Simulation summary

| compound | symmetry | method | result |
|---|---|---|---|
| Pd6AuAl2 | C2/m | r2SCAN | energy above the convex hull 59 meV atom⁻¹; E$_{coh}$ per atom 4.45 eV atom⁻¹; total density of states (TDOS) at E$_{F}$ 0.33 per eV per atom; unenhanced Sommerfeld coefficient γ 7.02 mJ/(mol K²); theoretical density 11.01 g/cc; formation enthalpy with spin-orbit coupling -0.535 eV atom⁻¹ |
| MnGa2O4 | Fd-3m | r2SCAN+U | vibrational contribution to the entropy at 50 K 4.9 J/(mol K); vibrational contribution to the entropy at 100 K 24.5 J/(mol K); vibrational contribution to the entropy at 200 K 77.0 J/(mol K); vibrational contribution to the entropy at 298 K 124.6 J/(mol K); vibrational contribution to the entropy at 600 K 229.6 J/(mol K); vibrational contribution to the entropy at 1000 K 314.3 J/(mol K) |
| Mg8RhPd2 | C2/m | r2SCAN | energy above the convex hull 32 meV atom⁻¹; E$_{coh}$ per atom 2.87 eV atom⁻¹; total density of states (TDOS) at E$_{F}$ 0.36 per eV per atom; unenhanced Sommerfeld coefficient γ 9.3 mJ/(mol K²); theoretical density 4.22 g/cc |
| CaCuMg$_{14}$O$_{16}$ | Pmmm | r2SCAN | vibrational contribution to the entropy at 50 K 6 J/(mol K); vibrational contribution to the entropy at 100 K 58 J/(mol K); vibrational contribution to the entropy at 200 K 266 J/(mol K); vibrational contribution to the entropy at 298 K 477 J/(mol K); vibrational contribution to the entropy at 600 K 954 J/(mol K); vibrational contribution to the entropy at 1000 K 1344 J/(mol K) |